DFT results

When Y3O2N [Pnma] is calculated with r2SCAN, the distance to the convex hull is 94 meV/atom, the atomisation energy per atom is 6.53 eV atom⁻¹, the DOS at EF is 0.27 per eV per atom, the Sommerfeld constant without mass enhancement is 3.78 mJ/(mol K²) and the theoretical density is 6.16 g/cc.
We ran r2SCAN on orthorhombic Sc-Zr-Al compound Sc₄ZrAl [No. 65] and found that its distance to the convex hull is 67 meV/atom, its atomisation energy per atom is 4.37 eV atom⁻¹, its DOS at EF is 1.06 per eV per atom, its Sommerfeld constant without mass enhancement is 15.00 mJ/(mol K²) and its theoretical density is 3.66 g/cc.